Simulation summary

Task: estimate the r²SCAN+rVV10 result for monoclinic La2PdS5 in P21.
Answer: formation energy -1.69 eV/atom

Task: estimate the DFT (r2SCAN) result for tetragonal TiV4Zr in I-4m2.
Answer: permittivity at 633 nm (ε1) 1.1 and permittivity at 633 nm (ε2) 34

Task: estimate the DFT (r2SCAN) result for the (001) face of orthorhombic AuCa2N in Cmcm (outermost layer AuCa2N, subsurface AuCa2N).
Answer: work function 3.11 eV

Task: estimate the DFT (r2SCAN) result for CdTcF6 in R-3.
Answer: electron effective mass 4.10 m_e